GGA-PBEsol predicts that Heusler TiCu2Al has a volume of the unit cell (16 atoms) of 212.5 Å³ and a volume per atom of 13.28 Å³. PET-OMat-S (machine-learned potential) gives Y2PdMn3Sn4 (P-4m2) a cell volume (10 atoms) of 219.8 Å³ and a volume per atom of 21.98 Å³. GGA-PBEsol gives PdAuCuZn (Pmmm) a cell volume V (Z = 1) of 55.90 Å³. r2SCAN+rVV10 gives CaO6I2 (C2/c) a unit-cell volume of 542.1 Å³, a number of formula units Z of 4 and a volume per atom of 15.06 Å³. GGA-PBE predicts that Mo2RhNiAl4 (R-3m) has a volume of the conventional unit cell (hexagonal axes) of 339.0 Å³, a number of atoms in the cell of 24 and a volume per atom of 14.12 Å³. PET-MAD-S 1.6 (machine-learned potential) predicts that TiPtAl (P6_3/mmc) has a conventional cell volume (6 atoms) of 91.33 Å³ and a volume per atom of 15.22 Å³. vdW-DF2 predicts that magnesium silicon nitride (MgSiN2) (Cm) has a unit cell volume of 178.0 Å³, a number of formula units Z of 4 and a volume per atom of 11.13 Å³. BLYP predicts that tetragonal sodium thiophosphate has a volume of the unit cell (16 atoms) of 374.4 Å³. r²SCAN predicts that Ba2LaCu2TaO8 (P4/mmm) has a unit cell volume of 190.3 Å³ and a number of atoms in the cell of 14. r²SCAN predicts that thallium gallium diselenide (TlGaSe2) (I4/mcm) has a volume of the conventional unit cell (16 atoms) of 427.2 Å³. GGA-PBEsol gives In2AlN2As (P3m1) a cell volume V (6 atoms) of 102.1 Å³ and a volume per atom of 17.02 Å³. r2SCAN+D3(BJ)-ATM gives BaCaNb2O6 (P4/mmm) a cell volume V (10 atoms) of 131.8 Å³. r²SCAN predicts that Pb2HfTiO6 (I4/m) has a unit cell volume of 260.5 Å³ and a number of formula units Z of 2. r²SCAN gives NiAsSe (Pca2_1) a unit cell volume (Z = 4) of 199.3 Å³. r²SCAN gives Ni5CuIn2 (R-3m) a cell volume V (hexagonal axes) of 306.4 Å³, a number of formula units Z of 3 and a volume per atom of 12.77 Å³. HSE gives Sb4B2O9 (Pmmn) a cell volume of 673.8 Å³ and a number of formula units Z of 2.